We ran rev-vdW-DF2 on FeSe (Cmme) and found that its unit-cell volume is 146.7 Å³, its number of formula units Z is 4 and its volume per atom is 18.34 Å³.

We ran DFT (r2SCAN) on Zr4BeB7 (P6/mmm) and found that its volume of the unit cell (24 atoms) is 254.6 Å³.

We ran DFT (PBEsol) on cubic AgNa2SbBr6 (Fm-3m) and found that its unit cell volume (40 atoms) is 1317 Å³.

We ran r²SCAN+rVV10 on MnCd2P2 (C2/m) and found that its unit cell volume is 197.8 Å³ and its number of formula units Z is 2.